| Crystal | Space group | Functional | Unit cell volume (Z = 4) [Å³] |
|---|---|---|---|
| Pt2RhV | Amm2, no. 38 | r²SCAN | 228.5 |